Simulation summary

When ordered In$_{0.75}$Ga$_{0.25}$Se$_{0.5}$S$_{0.5}$ (Pm, #6) is calculated with PBEsol+D3 (remark: doubtful: it includes the strain energy of another functional's geometry), the formation enthalpy is -0.57 eV per atom.